First-principles data

1. TlMgAuSe2 [P2/c]: r2SCAN+rVV10 unit cell volume (Z = 2) 264.7 Å³
2. NbCaF₆ [C2]: r2SCAN meta-GGA unit-cell volume 248.6 Å³, number of atoms in the cell 16